{"formula": "TiPdGe on a SiGe(110) substrate", "xc": "r²SCAN with HSE06 band edges", "remark": "this method failed its lab check", "n-type SBH [eV]": 0.68, "p-type SBH [eV]": 0.36}
{"formula": "bilayer PdSeS", "xc": "r²SCAN+rVV10", "remark": "this method failed a lab check: work of separation", "ideal work of separation [J/m2]": 0.407}
{"formula": "La₂Ni₃RhP₄", "sg": "P4̄m2", "xc": "DFT (r2SCAN)", "net magnetic moment μ [Bohr magnetons per atom]": 0.12}
{"formula": "KTa(AsO₄)₂", "sg": "C2/m", "xc": "DFT (r2SCAN)", "m*h (19° off [101̄]) [m_e]": 3.5, "hole effective mass along [010] [m_e]": 4.7, "m*h (15° off [101]) [m_e]": 15}
{"formula": "rhombohedral B₆As(011̄2) with a tetragonal Ba₂TiSi₂O₈(110) overlayer", "xc": "r²SCAN+rVV10", "work of separation W_sep [J/m2]": 1.73, "shortest distance across the interface [Å]": 1.43}
{"formula": "TiNi₄Au", "sg": "F4̄3m", "case": "at 5 GPa", "xc": "DFT (r2SCAN)", "unit-cell parameter a [Å]": 6.597, "D_calc [g/cc]": 11.10, "average nearest-neighbor distance [Å]": 2.466, "minimum first-shell distance around Ti [Å]": 2.735, "maximum first-shell Ti–neighbour separation r_max [Å]": 2.856, "(V − V0)/V0 [%]": -2.228}
{"formula": "Cu₄Au₄Ga", "sg": "I4/mmm", "xc": "DFT (r2SCAN)", "remark": "metallic, and in good metals electrons carry most of the heat", "bulk-to-shear modulus ratio": 6.62, "vl [km/s]": 3.57, "S-wave velocity VS [km/s]": 1.26, "average elastic wave velocity vm [km/s]": 1.44, "Debye temperature TD [K]": 174, "κ_min [W/mK]": 0.56}
{"formula": "PdPtAl₂", "sg": "P2₁", "xc": "DFT (r2SCAN)", "K0 [GPa]": 185}
{"formula": "BaAgInTe₃", "sg": "P2₁/m", "xc": "r²SCAN+rVV10", "silver electric field gradient (Vzz) [×10²¹ V/m²]": 1.55, "Ag-site field-gradient asymmetry parameter": 0.39, "barium electric field gradient (Vzz) [×10²¹ V/m²]": 3.38, "Ba-site field-gradient asymmetry parameter": 0.09, "magnitude of the Ba quadrupole coupling constant [MHz]": 19.3, "Ba NQR frequency ν_NQR (highest line) [MHz]": 9.66}
{"formula": "SrIrIn₂Ga₂", "sg": "Pmma", "xc": "DFT (r2SCAN)", "orbital-resolved DOS at EF for Sr 4d (eV⁻¹ per Sr atom)": 0.20, "orbital-resolved DOS at EF for Ir 5d (eV⁻¹ per Ir atom)": 0.23, "orbital-resolved DOS at EF for In 5s (eV⁻¹ per In atom)": 0.017, "orbital-resolved DOS at EF for In 5p (eV⁻¹ per In atom)": 0.23, "orbital-resolved DOS at EF for Ga 4s (eV⁻¹ per Ga atom)": 0.035, "orbital-resolved DOS at EF for Ga 4p (eV⁻¹ per Ga atom)": 0.17}
{"formula": "PtRhSe₄", "sg": "P2/m", "xc": "r²SCAN+rVV10", "Im ε_inter at ħω = 3 eV": 15, "Im ε_inter at ħω = 5 eV": 6.0}
{"formula": "Cs₂Cd₂Te₂Se", "sg": "C2/m", "xc": "r²SCAN+rVV10", "cell volume per atom [Å^3/atom]": 38.2}
{"formula": "Ca₆SeSTe₄", "sg": "C2/m", "xc": "DFT (r2SCAN)", "lowest Γ-point phonon frequency excluding acoustic modes (imaginary reported as negative) [cm^-1]": 64.79, "one-third of the trace of the high-frequency dielectric tensor": 5.625, "n_avg (long-wavelength limit, mean over directions)": 2.372}
{"formula": "Se", "sg": "C222₁", "xc": "r²SCAN+rVV10 and r²SCAN", "maximum longitudinal piezoelectric stress coefficient [C/m2]": 0.24, "piezoelectric coefficient d33 maximized over crystal orientation [pC/N]": 24.3, "magnitude of dh [pC/N]": 0.0, "longitudinal g_max [mV m/N]": 303, "(k_t²)_max [%]": 3.3, "square of the largest thickness-shear coupling factor k [%]": 12.0}
{"formula": "Al₆Ge₅", "sg": "R3̄c", "case": "at 300 K", "xc": "DFT (r2SCAN)", "third- to second-order force ratio F3/F2 in percent at classical thermal displacements": 21, "four-phonon scattering as a percentage of all scattering of heat-carrying phonons": 9, "percentage contribution of tunneling to thermal conductivity": 4}
{"formula": "Cu₆Zn₃As₄S₁₂", "sg": "R3", "xc": "DFT (r2SCAN)", "calculated smallest valence-to-conduction band separation at the same k-point [eV]": 1.01}
{"formula": "Hg₂Zn₃S₂Te₃", "sg": "R3m", "case": "+3% shear strain between [1-100] and [11-20]", "xc": "DFT (PBEsol)", "strain-induced change in total energy [meV per atom]": 1.357, "tangential stress [GPa]": 0.593}
{"formula": "Ba₃LaYS₆", "sg": "R3̄c", "xc": "r²SCAN+rVV10", "mn* parallel to the (001) plane [m_e]": 5.0, "electron m* (∥ c) [m_e]": 0.48}
{"formula": "FeTiF6", "sg": "P-1", "xc": "r²SCAN+U", "shear modulus [GPa]": 19.8, "elastic modulus (E) [GPa]": 42.2, "Poisson's ratio": 0.06, "D_calc [g/cc]": 3.36, "bulk modulus [GPa]": 12.1, "universal elastic anisotropy index": 8.0}
{"formula": "rocksalt SrTe", "sg": "Fm3̄m", "case": "mobile holes (h⁺)", "xc": "r²SCAN with spin–orbit coupling", "peak thermoelectric power factor per relaxation time at room temperature [×10¹⁰ W/(m K² s)]": 5.4, "peak thermoelectric power factor per relaxation time at 600 K [×10¹⁰ W/(m K² s)]": 15, "peak thermoelectric power factor per relaxation time at 900 K [×10¹⁰ W/(m K² s)]": 26}
{"formula": "Li₄(O₂)₃", "sg": "Cc", "xc": "hybrid DFT (HSE06)", "calculated band gap in one spin channel [eV]": 6.11}
{"formula": "HfVO₄", "sg": "I4₁md", "xc": "hybrid DFT (HSE06)", "max. abs. magnetic moment per V atom (within atomic spheres) [Bohr magnetons]": 0.81}
{"formula": "Fe2BiO", "sg": "I41/amd", "xc": "DFT (r2SCAN)", "cell volume per atom [Å^3/atom]": 17.7}
{"formula": "K₂LaSb₃O₁₀", "sg": "I4₁/amd", "xc": "DFT (r2SCAN)", "shear modulus [GPa]": 89, "elastic modulus (E) [GPa]": 218}